DFT results

Q: What does r2SCAN meta-GGA give for the Si₀.₅Ge₀.₅/Si(111) heterointerface (remark: the alloy is an ordered stand-in)?
A: The valence band offset (Si0.5Ge0.5 less Si) is 0.41 eV and the conduction band offset (Si0.5Ge0.5 less Si) is 0.07 eV.